Crystal	Space group	Functional	Theoretical density [g/cm3]	Energy relative to competing phases [meV per atom]	Energy of cohesion [eV atom⁻¹]
CsMn3O6	Cm	DFT-r2SCAN	4.24	-12	4.82